We ran r²SCAN+SOC on a Si substitutional on Al (Si_{Al}) (next to 6 Al, 2 Mo, 2 Rh and 2 W) in Al5RhMoW (P4/mmm) (substituted fraction x = 1/20) (remark: doubtful: it includes the strain energy of another functional's geometry) and found that its substitution energy is 0.20 eV.
We ran r²SCAN+D3(BJ)-ATM on a Lu substitutional on Ta (Lu_{Ta}) in alpha-tantalum hemicarbide (P-3m1) (substituted fraction x = 1/18) and found that its substitution energy is 1.16 eV.